| crystal | space group | functional | result |
|---|---|---|---|
| Ba2LaGaS5 | P-1, No. 2 | r2SCAN+rVV10 | modulus of rigidity 20.7 GPa; Young modulus 52.9 GPa; Poisson ratio (ν) 0.28; D_calc 4.33 g/cm^3; modulus of hydrostatic compression 39.4 GPa; A_U 0.45 |
| KTlAgCl4 | Cmcm, No. 63 | r2SCAN+rVV10 | unscreened Drude ħω_p 1.81 eV; lowest of the three principal unscreened plasma energies 0.40 eV; lowest plasmon excitation energy 1.71 eV; above-plasmon transparency window width 3.18 eV; solar energy absorption of an opaque layer 70 %; VLT (10 nm film) 91 % |
| CsUZrTe5 | Pmma | r2SCAN+rVV10 | partial DOS of U 6d states at E_F per eV and U atom 0.11; partial DOS of U 5f states at E_F per eV and U atom 1.15; partial DOS of Zr 4d states at E_F per eV and Zr atom 0.23; partial DOS of Te 5s states at E_F per eV and Te atom 0.007; partial DOS of Te 5p states at E_F per eV and Te atom 0.20 |
| germanium diselenide (GeSe2) | I-42d, No. 122 | r²SCAN | atomic volume 28.2 A^3/atom |
| Cs2LiAs | Cmcm, No. 63 | r2SCAN with spin–orbit coupling | valence-band spin-splitting energy 0.00 meV; valence-band spin-splitting strength α_v 0.00 eV Å; spin-orbit-induced spin splitting in the conduction band 0.00 meV; coefficient α of the linear-in-k spin splitting in the conduction band 0.00 eV Å |
| Rb2Sc2PaSe6 | C2/m, No. 12 | HSE | theoretical direct band gap 1.85 eV |
| RbKFeCl4 | P21, No. 4 | r2SCAN+U+rVV10 shifted to the HSE06 gap | refractive index at 589 nm for light polarized along b 1.64; n (λ = 589 nm, E nearly ⊥ bc) 1.65; index of refraction at 589 nm for light polarized 7° from the c-axis 1.65 |
| Y4NiTe3 | Cmmm, No. 65 | r2SCAN+rVV10 | elastic modulus c11 108 GPa; elastic modulus c12 30.1 GPa; elastic modulus c13 58.9 GPa; elastic modulus c22 128 GPa; elastic modulus c23 23.0 GPa; elastic modulus c33 109 GPa |
| ordered In0.5Al0.5N | Pna21, No. 33 | r²SCAN | constant-volume temperature coefficient of the bandgap at room temperature -0.34 meV/K; electron-phonon zero-point renormalization of the band gap (fixed lattice) -208 meV; explicit electron-phonon contribution to the E_g shift at room temperature (zero-point plus thermal) -263 meV |
| Ba3Mn2ScO9 | P63/mmc, No. 194 | r²SCAN | average spin moment per Mn atom including induced moments 2.49 μB |
| YZrFe4Si4 | P4/mmm, No. 123 | r2SCAN with spin–orbit coupling | spin magnetization 0.79 T |
| SnTe3 | P4/mmm, No. 123 | r2SCAN+rVV10 | modulus of rigidity 13.2 GPa; Young modulus 36.4 GPa; Poisson ratio (ν) 0.38; D_calc 6.55 g/cm^3; modulus of hydrostatic compression 50.3 GPa; A_U 16 |